## WPt4Cu (space group C2/m)
r2SCAN results
worst-axis ρ_0λ: 17.2 ×10⁻¹⁶ Ω m²

## monoclinic IrO6SrY2 (space group P2_1/c, #14)
r2SCAN results
energy above the hull (EAH): 155 meV atom⁻¹
E_coh: 6.13 eV per atom
crystallographic density D_x: 6.69 g/cm³
formation energy E_f calculated with spin–orbit coupling (SOC): -2.726 eV per atom